First-principles data

MgZnGe2O6 (space group R3) by SevenNet-l3i5 (machine-learned potential) -> cell volume V (hexagonal axes) 306.7 Å³, number of formula units Z 3
monoclinic Al2Au2SSe3 (space group C2, monoclinic) by rev-vdW-DF2 -> unit cell volume 369.7 Å³, number of atoms in the cell 16
Al4PAsSb2 (space group P3m1) by rSCAN -> volume of the conventional unit cell 202.9 Å³, number of formula units Z 1
tetragonal Pd8Mg (space group I4/mmm, tetragonal) by PET-OMAD-S (machine-learned potential) -> volume of the conventional unit cell (18 atoms) 264.0 Å³
tetragonal AgMgBa (space group I4/mmm, tetragonal) by PBEsol -> cell volume (Z = 4) 362.0 Å³, volume per atom 30.16 Å³
Zr9Fe7Ga14 (space group Fm-3m) by PBE -> unit cell volume 2024 Å³, number of atoms in the cell 120
rhombohedral SnMnCl6 (space group R3, rhombohedral) by rev-vdW-DF2 -> volume of the unit cell (hexagonal axes, 24 atoms) 606.2 Å³
triclinic Ta2TiO6 (space group P-1, triclinic) by r²SCAN -> unit-cell volume (Z = 4) 409.3 Å³
orthorhombic Hf4CO (space group Pmmm, orthorhombic) by PBEsol -> unit cell volume 371.5 Å³, number of formula units Z 4, volume per atom 15.48 Å³
Lu5B3O12 (space group P63/m) by PBE0 -> unit cell volume (Z = 2) 443.6 Å³
monoclinic FeNi (space group C2/m, monoclinic) by MACE-MPA-0 (machine-learned potential) -> volume of the conventional unit cell (Z = 4) 91.61 Å³, volume per atom 11.45 Å³
BaSr2V3O9 (space group C2221) by PBE+U -> unit cell volume (Z = 4) 765.6 Å³
K4Ce3ThSe8 (space group R-3m) by r2SCAN+rVV10 -> unit cell volume (hexagonal axes, Z = 3) 1482 Å³, volume per atom 30.87 Å³
cubic potassium metatantalate by PBEsol -> unit cell volume (5 atoms) 63.30 Å³, volume per atom 12.66 Å³
monoclinic Ga3In3SSe5 (space group Cm, monoclinic) by SevenNet-0+D3(BJ) (machine-learned potential) -> cell volume 643.1 Å³, number of formula units Z 2
monoclinic InZnAgTe3 (space group Cm, monoclinic) by PBEsol -> volume of the conventional unit cell (Z = 2) 375.1 Å³
monoclinic HgCu2GeSSe3 (space group Cm, monoclinic) by OFR2 -> conventional cell volume 352.2 Å³, number of formula units Z 2
hexagonal pentavanadium trisilicide (space group P63/mcm, hexagonal) by r²SCAN -> conventional cell volume 211.7 Å³, number of atoms in the cell 16
rhombohedral Hg7Se5Te2 (space group R3m, rhombohedral) by PBEsol -> conventional cell volume (hexagonal axes) 1277 Å³, number of atoms in the cell 42
trigonal Mg2Ag2Sr3P4 (space group P-3m1, trigonal) by PET-OMat-S (machine-learned potential) -> volume of the unit cell (Z = 1) 260.7 Å³
orthorhombic Cu2BaS2 (space group Pnma, orthorhombic) by r2SCAN+rVV10 -> unit-cell volume (Z = 4) 378.6 Å³
tetragonal Sn2NiFeNb2 (space group I-42d, tetragonal) by LDA -> unit-cell volume (24 atoms) 405.3 Å³, volume per atom 16.89 Å³
rhombohedral InMg (space group R-3m, rhombohedral) by PBEsol -> unit cell volume (hexagonal axes) 137.8 Å³, number of atoms in the cell 6, volume per atom 22.96 Å³
tetragonal Ga5CoTb (space group P4/mmm, tetragonal) by PBEsol -> volume of the unit cell (7 atoms) 116.5 Å³, volume per atom 16.64 Å³
hexagonal Nb3PaO10 (space group P6mm, hexagonal) by r2SCAN+rVV10 -> cell volume (Z = 1) 188.9 Å³
trigonal B2NSb (space group P-3m1, trigonal) by LDA -> unit-cell volume 98.88 Å³, number of atoms in the cell 8
Pt (space group Fm-3m) by r2SCAN+D4 -> volume of the unit cell (4 atoms) 60.68 Å³, volume per atom 15.17 Å³
orthorhombic CoNbGe (space group Pnma, orthorhombic) by r²SCAN -> volume of the conventional unit cell 167.0 Å³, number of atoms in the cell 12, volume per atom 13.92 Å³
YHSe2 (space group Pmn21) by r2SCAN+rVV10 -> cell volume V 193.3 Å³, number of atoms in the cell 8
orthorhombic Ga4Zn2YCa (space group Amm2, orthorhombic) by r²SCAN -> unit cell volume 303.5 Å³, number of formula units Z 2
orthorhombic NbHfC2 (space group Pmmn, orthorhombic) by r²SCAN -> cell volume (Z = 2) 94.58 Å³
tetragonal PdCoTi2 (space group P4/mmm, tetragonal) by EAM (force field) -> volume of the unit cell (4 atoms) 61.57 Å³